Computed values

When cubic WLi2O4 (space group Fd-3m, #227) is calculated with Boltzmann equation in the hybrid HSE06, the average phonon linewidth as a percentage of frequency at 300 K from a BTE calculation at the HSE06 level is 11.59 %.